Simulation summary

Si4H11Cl3 (space group P1) by r2SCAN+D4 => magnetic moment per formula unit 0.00 μB
Y2O3 (space group P6122) by r²SCAN => magnetic moment per formula unit 0.00 μB
La2SnS4 (space group I-42d) by r2SCAN+rVV10 => magnetic moment per formula unit 0.00 μB
Mn3ZnO4 (space group P-43m) by HSE06 (remark: not the ground state) => magnetic moment per formula unit 15.00 μB